| Formula | Space group | Functional | Result |
|---|---|---|---|
| FeNi9Zn2 | P4/mmm, no. 123 | PET-OMat-S (machine-learned potential) | volume of the conventional unit cell 134.6 Å³; number of atoms in the cell 12 |
| FeCoPtNi | P2/m, no. 10 | PET-OMat-S (machine-learned potential) | volume of the conventional unit cell 49.88 Å³; number of formula units Z 1; volume per atom 12.47 Å³ |